Simulation summary

We ran HSE06 hybrid DFT on a (110)-oriented surface of AgSnF5 (C2/c, #15) (top layer Ag, then F, from the bulk band edges) and found that its E_vac − E_VBM is 8.35 eV.
When C16H15BrN2OS2 (P-1) is calculated with r²SCAN+rVV10 shifted to the HSE06 gap, the direct-transition absorption onset at α = 1 × 10⁴ cm⁻¹ is 2.99 eV, the theoretical absorption edge offset above E_g is 0.13 eV, the direct-transition absorption onset at α = 10 × 10⁴ cm⁻¹ is 3.15 eV, the direct absorption coefficient at 589 nm is 0.00 per μm and the maximum theoretical PV efficiency for a 0.5-micrometer-thick absorber (direct absorption only) is 4.5 %.